Simulation summary

[DFT (r2SCAN)] ZnAu3Sr4 [Pmm2]: unit cell volume = 238.8 Å³, number of atoms in the cell = 8
[DFT (r2SCAN)] MgCo2NiC [P4/mmm]: cell volume V (5 atoms) = 54.45 Å³
[PBEsol+D3(BJ)] B2PAs [P-4m2]: volume of the conventional unit cell (Z = 1) = 49.14 Å³
[hybrid DFT (HSE06)] Sr3OS2 [P-3m1]: volume of the conventional unit cell (Z = 1) = 142.5 Å³, volume per atom = 23.75 Å³
[DFT (r2SCAN)] VCrBa2O6 [Fm-3m]: volume of the unit cell = 486.8 Å³, number of atoms in the cell = 40, volume per atom = 12.17 Å³
[SevenNet-l3i5 (machine-learned potential)] GaInCd2O5 [P63/mmc]: unit-cell volume (18 atoms) = 254.4 Å³, volume per atom = 14.13 Å³
[DFT-PBEsol] Pt2GeSi [Pmc21]: conventional cell volume = 124.4 Å³, number of atoms in the cell = 8
[DFT (r2SCAN)] Nb2YO6 [C2/m]: conventional cell volume = 244.6 Å³, number of formula units Z = 2
[r2SCAN+rVV10] ScRb2CsI6 [R3]: unit cell volume (hexagonal axes, Z = 3) = 1472 Å³
[DFT (r2SCAN)] zincblende Sn0.5Ge0.5: volume of the unit cell (8 atoms) = 230.3 Å³
[SevenNet-0+D3(BJ) (machine-learned potential)] HgCd2F6 [C2/m]: unit-cell volume = 497.5 Å³, number of atoms in the cell = 36, volume per atom = 13.82 Å³
[DFT-PBEsol] Sr2ScBiO6 [P4/mmm]: unit cell volume = 140.4 Å³, number of atoms in the cell = 10, volume per atom = 14.04 Å³
[r2SCAN+rVV10] GeSbSe [P-3m1]: cell volume = 166.7 Å³, number of formula units Z = 2, volume per atom = 27.79 Å³
[MACE-MPA-0 (machine-learned potential)] FeTi2 [Cmcm]: conventional cell volume = 168.5 Å³, number of formula units Z = 4, volume per atom = 14.04 Å³
[DFT (r2SCAN)] Zn6PtIr [Pmm2]: unit cell volume (8 atoms) = 111.0 Å³
[DFT-PBE] SnSiGe2 [P3m1]: conventional cell volume = 207.3 Å³, number of formula units Z = 2
[DFT (r2SCAN)] SrAg2Zn2 [I4/mmm]: unit-cell volume = 216.1 Å³, number of atoms in the cell = 10, volume per atom = 21.61 Å³
[DFT (LDA)] CoLuBN [P4/nmm]: cell volume V = 82.03 Å³, number of atoms in the cell = 8, volume per atom = 10.25 Å³
[r2SCAN+rVV10] TaRbOCl4 [C2]: volume of the conventional unit cell (Z = 2) = 339.6 Å³, volume per atom = 24.26 Å³
[DFT (LDA)] 1T-SnSSe: volume of the unit cell = 69.07 Å³, number of atoms in the cell = 3
[PET-OMat-S (machine-learned potential)] VAl2O5 [Cmcm]: unit cell volume = 332.2 Å³, number of atoms in the cell = 32, volume per atom = 10.38 Å³
[DFT-PBE] SnNbO4 [P2/c]: volume of the unit cell (Z = 2) = 156.9 Å³, volume per atom = 13.08 Å³
[r2SCAN0] lithium hexafluoroaluminate [C2/m]: conventional cell volume = 186.2 Å³, number of formula units Z = 2, volume per atom = 9.310 Å³
[DFT (r2SCAN)] La2O2BrI [P4mm]: cell volume V = 150.9 Å³, number of formula units Z = 1